First-principles data

Calculations on Zn3P2S8 in P-4n2 with PBE0 yield a unit cell volume of 567.6 Å³ and a number of atoms in the cell of 26.

Calculations on thortveitite-type Mn2O7P2 with r2SCAN+U+rVV10 yield a volume of the conventional unit cell (22 atoms) of 251.0 Å³ and a volume per atom of 11.41 Å³.

Calculations on monoclinic BiNa2Te4Y in P2/m with WC yield a unit cell volume (Z = 1) of 253.6 Å³.

Calculations on InGaAl2P4 in Pm with GFN1-xTB (tight binding) yield a unit cell volume (8 atoms) of 181.9 Å³ and a volume per atom of 22.74 Å³.

With r2SCAN meta-GGA, we obtain for cubic Ca6S8Sn in Fm-3m a unit-cell volume of 1456 Å³ and a number of atoms in the cell of 60.

Calculations on rock-salt BrNa in Fm-3m with DFT (PBEsol) yield a volume of the unit cell of 207.0 Å³ and a number of formula units Z of 4.

With r2SCAN+rVV10, we obtain for CsK3ZnBi2 in P63/mmc a cell volume of 589.7 Å³ and a number of atoms in the cell of 14.

Calculations on LiAg3Te2 in Pc with r2SCAN meta-GGA yield a unit-cell volume of 271.2 Å³, a number of atoms in the cell of 12 and a volume per atom of 22.60 Å³.

Calculations on SnReSe4 in P2/m with rev-vdW-DF2 (remark: doubtful: the run may have ended in a false, metastable or unconverged electronic or spin state) yield a cell volume (6 atoms) of 139.3 Å³.

Calculations on orthorhombic MgPbSSe in Amm2 with rev-vdW-DF2 yield a conventional cell volume (Z = 2) of 198.7 Å³.

Calculations on rhombohedral Ga3O6Sc in R3 with r2SCAN meta-GGA yield a volume of the conventional unit cell (hexagonal axes, Z = 3) of 304.2 Å³.

With DFT (PBEsol), we obtain for monoclinic ordered W0.5Mo0.5 in C2/m a unit cell volume of 186.1 Å³ and a number of atoms in the cell of 12.

With DFT (PBEsol), we obtain for monoclinic Co4Ni3Si4Ta in Pm a unit-cell volume of 134.9 Å³ and a number of atoms in the cell of 12.

Calculations on Ba3Ga2 in C2/c with PET-OMat-S (machine-learned potential) yield a unit-cell volume (Z = 4) of 754.8 Å³.

Calculations on monoclinic C4NbTaTi2 in P2/m with r2SCAN meta-GGA yield a unit-cell volume of 85.44 Å³ and a number of formula units Z of 1.

With DFT (PBEsol), we obtain for Ba2LaAu3O6 in P4/mmm a conventional cell volume of 211.0 Å³, a number of atoms in the cell of 12 and a volume per atom of 17.59 Å³.

Calculations on monoclinic Cu3P7Sn in P21/m with HSEsol yield a unit cell volume (Z = 2) of 378.6 Å³.

With vdW-DF, we obtain for tetragonal AgLiO4S in I-4 a cell volume of 213.0 Å³ and a number of atoms in the cell of 14.

Calculations on AlGa2N3 in P3m1 with PET-OMat-S (machine-learned potential) yield a volume of the conventional unit cell (12 atoms) of 136.5 Å³.

Calculations on monoclinic Ba3Si2Zn4 in C2/m with r2SCAN meta-GGA yield a volume of the conventional unit cell of 493.2 Å³ and a number of formula units Z of 2.

Calculations on rhombohedral BiFe2O6Ru in R3 with DFT (PBEsol) yield a unit cell volume (hexagonal axes, Z = 3) of 338.8 Å³ and a volume per atom of 11.29 Å³.

Calculations on LuGeF5 in P21 with DFT (PBE) yield a unit cell volume of 222.5 Å³ and a number of formula units Z of 2.

With r2SCAN meta-GGA, we obtain for tetragonal Ni8Pd4Te5 in I4/m a unit cell volume of 531.4 Å³, a number of formula units Z of 2 and a volume per atom of 15.63 Å³.

Calculations on monoclinic F6LiV in C2/m with HSE06 hybrid DFT yield a cell volume of 220.0 Å³ and a number of formula units Z of 2.